Within HSE, K2SrGeCl6 (R3) is found to have a theoretical band gap of 4.93 eV. Within r²SCAN, Lu6Si4O17 (P2/c) is found to have a shear modulus of 63.3 GPa, a Young's modulus of 164 GPa, a Poisson ratio of 0.29, a density of 6.94 g/cm³, a hydrostatic bulk modulus of 130 GPa and a universal anisotropy index of 0.67. Ta2Ni3Ga (P63/mmc) was studied in r²SCAN, where its resistivity times mean free path along worst axis equals 13.4 ×10⁻¹⁶ Ω m² and its spin polarisation of current equals 7 %. Within r²SCAN, Zr3AlN (Cmcm) is found to have a mean interband ε2 from 800 to 2500 nm of 21. SrBi2O4 (C2/m) was studied in r²SCAN, where its r2SCAN gap without the coupling equals 3.10 eV. Within phonons at Γ and the response to a field (r2SCAN), HgAs2 (Pna21) (temperature: 900, bands: hse06, carriers: electrons, doping: 19) is found to have a static permittivity, as AMSET was given it of 20.6 and a polar phonon's effective energy of 9 meV. Within r²SCAN, Pd3Au7(11-2) (C2/m) is found to have a work function of 5.24 eV. Within r²SCAN, ZrPtAgIn (F-43m) is found to have a unscreened plasma energy of free electrons of 3.11 eV, a lowest plasmon of 12.70 eV, an interband onset of 0.77 eV, a sunlight absorbed by an opaque piece of 48 %, a daylight through a 10 nm film of 28 % and a mean interband ε2 from 800 to 2500 nm of 21.